Simulation summary

DFT-PBEsol run on MgZn2S3 (P3m1), with the lattice vectors of MgCd2S3 finished: lowest zone-centre optic mode frequency (negative when imaginary) = 41.01 cm^-1
r2SCAN+rVV10 run on P4/mmm TiAl(001) on P63mc InN(10-10) finished: shortest interfacial contact distance = 1.96 Å, interface dipole Δ = 0.25 eV
DFT-r2SCAN run on HfZr2Zn6 (P6/mmm) finished: B0 = 117 GPa
r2SCAN+rVV10 run on C11H16N4O5 (P21) finished: ΔHf = -0.41 eV/atom
r2SCAN+rVV10 run on r-BN (R3m), (0001) in-plane biaxial strain of +1% finished: lowest zone-centre optic mode frequency (negative when imaginary) = 765.3 cm^-1
DFT-r2SCAN run on Al4GeO8 (C2/m), +2% [100] uniaxial strain, lateral dimensions fixed finished: lowest zone-centre optic mode frequency (negative when imaginary) = 171.7 cm^-1, mean electronic dielectric constant ε∞ = 3.031, mean long-wavelength refractive index = 1.741
r2SCAN+U+rVV10 run on MnH10C8O12 (P-1) finished: exfoliation energy per unit area = 29.6 meV Å⁻², per-atom exfoliation energy = 92 meV per atom, E_exf (unrelaxed layer) = 39.6 meV Å⁻², IE (monolayer) = 5.27 eV
DFT-r2SCAN run on TaWSi (Pnma) finished: mean Bader effective charge QB of Ta = 1.04 e, mean Bader effective charge QB of W = -0.09 e, mean Bader effective charge QB of Si = -0.95 e
r2SCAN shifted to the HSE06 gap run on Lu(SeO3)F (P21/c) finished: long-wavelength refractive index = 1.88, clamped-ion dielectric permittivity ε(∞) = 3.52, refractive index at a wavelength of 589 nm = 1.90, static electronic birefringence = 0.153, Δn(589 nm) = 0.161, Abbe number = 45
DFT-r2SCAN run on In4Sn3O12 (P1) finished: Pugh ratio (K/G) = 2.67, longitudinal sound velocity vL = 6.16 km/s, transverse elastic wave velocity vt = 3.08 km/s, average sound velocity = 3.45 km/s, characteristic Debye temperature Θ = 447 K, glass limit of κ_lat = 1.3 W/m·K
DFT-HSE06 run on ordered Mg0.75Zn0.25Te (I-42m) finished: magnetic moment per atom = 0.00 μB per atom
DFT-r2SCAN run on Ca4Mg3 (R-3) finished: worst-axis resistivity scaling figure of merit ρ0 × λ = 17.7 ×10⁻¹⁶ Ω m²
HSEsol run on AlNb4 (C2/m) finished: theoretical E_gap = 0.00 eV
DFT-HSE06 run on BaZnO2 (100) surface (Pna21), 15.8-Å-thick slab finished: surface ionization potential (IP) = 3.61 eV
DFT-r2SCAN run on FeMoO4 (Cmcm) finished: volumetric mass density = 4.482 g/cm3, mean nearest-neighbor separation = 1.812 Å, a-axis length = 5.781 Å, lattice parameter b = 8.543 Å, c-axis lattice parameter = 6.474 Å, average distance from the Fe site to its 4 nearest neighbors = 2.077 Å; vs lab value: FeMoO4 (β (MnMoO4 type, monoclinic), C2/m): density = 4.368 g/cm³ (X-ray density)
r2SCAN + spin-orbit coupling run on bowieite (Rh2S3) (remark: The undoped crystal's own electrons and holes change the coefficient by 10 μV/K or more up to 10¹⁹ per cm³ at 600 K and up to 10²⁰ at 900 K, and the second set's often at heavier doping and lower temperature too. Those values hang on the gap, and on giving electrons and holes the same relaxation time. r2SCAN usually makes a gap too narrow) finished: Seebeck coefficient α at 300 K without doping = 181 μV K⁻¹, Seebeck coefficient α at 600 K without doping = 67 μV K⁻¹
DFT-r2SCAN run on Rb2PtH6 (Fm-3m) finished: total (electronic + ionic) dielectric constant = 5.1
r2SCAN+rVV10 run on CsLiScBr5 (C2/c) finished: E above hull = 67 meV per atom, E_coh = 3.66 eV/atom, volumetric mass density = 3.68 g/cm3
DFT-r2SCAN run on Na4Y3BiO8 (R-3m) finished: mn* parallel to the (001) plane = 2.2 mₑ, me* along c = 7.4 mₑ
HSE06 + spin-orbit coupling run on ordered In0.5Al0.5As (R3m), electron carriers finished: 600 K Seebeck coefficient when doped to 1e+18 carriers per cubic centimeter = -284 μV K⁻¹, 600 K Seebeck coefficient when doped to 1e+19 carriers per cubic centimeter = -131 μV K⁻¹, 600 K Seebeck coefficient when doped to 1e+20 carriers per cubic centimeter = -108 μV K⁻¹
BEEF-vdW run on ordered Al0.25Ga0.75N (Pmm2) finished: theoretical E_gap = 2.12 eV; vs lab value: Al0.25Ga0.75N (alloy, amorphous): optical gap = 4.1 eV (film, from transmission cutoff near 300 nm, UV-visible transmission)
DFT-r2SCAN run on α-quartz-type GaAsO4 (P3121) finished: mean αL (1000 K) = 11.1 10⁻⁶/K
DFT-r2SCAN run on La6ZnGe (I4/mmm) finished: Drude plasma frequency = 2.46 eV, rms band velocity at the Fermi level = 2.96 ×10⁵ m/s, bulk resistivity × electron mean free path = 26.0 ×10⁻¹⁶ Ω m², smallest intraband plasma frequency = 2.00 eV, ωp,max = 2.66 eV, product of bulk resistivity and mean free path (ρ0λ) along the optimal axis = 22.2 ×10⁻¹⁶ Ω m²
DFT-r2SCAN run on BaRuIrP2 (I-4m2) finished: electric field gradient (EFG) Vzz at barium nuclei = -10.2 ×10²¹ V/m², η of the EFG at Ba = 0.00, Ba quadrupolar coupling constant CQ (absolute value) = 58.2 MHz, max. NQR freq. (Ba) = 29.1 MHz, η of the EFG at Ru = 0.00